Calculations on LaMgAu2Al2 in P-3m1 with r2SCAN meta-GGA yield a total DOS at the Fermi energy calculated with SOC of 0.48 per eV per atom.

Calculations on MnAlF5 in Immm with DFT (PBEsol) yield a lowest optical-branch frequency at the BZ center (negative for an imaginary mode) of 35.49 cm-1.

Calculations on YbZnGaAl2 in I4mm with r2SCAN meta-GGA yield an absorptive part ε_2 of the interband dielectric function averaged from 800 to 2500 nm of 41.

With r2SCAN meta-GGA, we obtain for SrCa3 in Imm2 a cohesive energy of 2.00 eV atom⁻¹ and a crystal density of 1.85 g/cm^3.